Compound, Symmetry, Case, Theory, Result
triclinic C₂₄H₂₈B₂CaN₁₆O₂(11̄1) surface, P1̄, "terminated by H (out of CH₂), with CN (out of C₂H₂N), H, C₂H₂N, CH₂ (out of C₂H₂N), H, C₂N, H, CH (out of CH₂) and HO beneath", r2SCAN+rVV10, change in distance of the outermost H atoms from the slab midplane on relaxation 0.00 Å
rhombohedral SnP₃(011̄2) surface, R3̄m, "terminated by half a layer of Sn, with P beneath", DFT-r2SCAN, change in distance of the outermost Sn atoms from the slab midplane on relaxation -0.26 Å
orthorhombic Ba₃IrO₅(011) surface, Immm, "terminated by half a layer of Ba, with O, Ba and O beneath", DFT-r2SCAN, change in distance of the outermost Ba atoms from the slab midplane on relaxation -0.43 Å
TmNiGa, Pnma, "(001) surface, ending in Tm over Ni", DFT-r2SCAN, change in distance of the outermost Tm atoms from the slab midplane on relaxation -0.18 Å
trigonal Li₃DySb₂(011̄1) surface, P3̄m1, "terminated by half a layer of Li, with Li and Sb beneath", DFT-r2SCAN, change in distance of the outermost Li atoms from the slab midplane on relaxation -0.46 Å
monoclinic SrHf(AsO₄)₂(101) surface, C2/m, "terminated by 2 O, with 2 O and As beneath", DFT-r2SCAN, change in distance of the outermost O atoms from the slab midplane on relaxation -0.26 Å
tetragonal Nb₅MoSn₂(100) surface, P4̄m2, "terminated by half a layer of NbMoSn, with Nb beneath", DFT-r2SCAN, change in distance of the outermost Nb atoms from the slab midplane on relaxation -0.31 Å; change in distance of the outermost Mo atoms from the slab midplane on relaxation -0.35 Å; change in distance of the outermost Sn atoms from the slab midplane on relaxation 0.04 Å
orthorhombic YBO₂Te(120) surface, Cmc2₁, "terminated by Te (out of YTe), with O, B, Y (out of YTe) and O beneath", DFT-r2SCAN, change in distance of the outermost Te atoms from the slab midplane on relaxation -0.06 Å
hexagonal Pr₃WO₆(BO₃), P6₃, "(101̄0) face, terminated by 2 O, with O beneath", DFT-r2SCAN, change in distance of the outermost O atoms from the slab midplane on relaxation -0.02 Å
C49 TiSi2, Cmcm, "(001) surface, ending in half a plane of TiSi2 over TiSi2", DFT-r2SCAN, change in distance of the outermost Ti atoms from the slab midplane on relaxation -0.12 Å
monoclinic V₅Te₄(100) surface, C2/m, "Te-terminated, with V beneath", DFT-r2SCAN, change in distance of the outermost Te atoms from the slab midplane on relaxation -0.03 Å
rock salt LaN(100) surface, Fm3̄m, "LaN-terminated, with LaN beneath", DFT-r2SCAN, change in distance of the outermost La atoms from the slab midplane on relaxation -0.07 Å; change in distance of the outermost N atoms from the slab midplane on relaxation -0.23 Å
orthorhombic BaNd₂CoO₅(011) surface, Immm, "terminated by half a layer of Ba, with O beneath", r2SCAN+U, change in distance of the outermost Ba atoms from the slab midplane on relaxation -0.31 Å
orthorhombic Na₂AuBi(110) surface, Cmcm, "terminated by half a layer of Na, with Bi beneath", r2SCAN+rVV10, change in distance of the outermost Na atoms from the slab midplane on relaxation -0.66 Å
trigonal Ta₇Nb₂(112̄0) surface, P3̄m1, "Ta₇Nb₂-terminated, with Ta₇Nb₂ beneath", DFT-r2SCAN, change in distance of the outermost Ta atoms from the slab midplane on relaxation -0.12 Å; change in distance of the outermost Nb atoms from the slab midplane on relaxation -0.09 Å
SiTe2, I-42d, "(110) surface, ending in SiTe2 over SiTe2", r2SCAN+rVV10, change in distance of the outermost Si atoms from the slab midplane on relaxation -0.44 Å
L21 Rh₂MnAl(110) surface, -, "Rh₂MnAl-terminated, with Rh₂MnAl beneath", DFT-r2SCAN, change in distance of the outermost Rh atoms from the slab midplane on relaxation -0.10 Å; change in distance of the outermost Mn atoms from the slab midplane on relaxation 0.11 Å; change in distance of the outermost Al atoms from the slab midplane on relaxation -0.04 Å
monoclinic Ca₂MgSi₂O₇(101̄) surface, P2₁/c, "terminated by half a layer of O, with Ca, half a layer of O and Mg beneath", DFT-r2SCAN, change in distance of the outermost O atoms from the slab midplane on relaxation -0.14 Å
rhombohedral Gd₃ScO₆(112̄0) surface, R3̄, "terminated by half a layer of Gd, with O beneath", DFT-r2SCAN, change in distance of the outermost Gd atoms from the slab midplane on relaxation -0.24 Å